First-principles data

antifluorite Na₂Se (space group Fm3̄m) by DFT-PBEsol => volume of the conventional unit cell (Z = 4) 310.8 Å³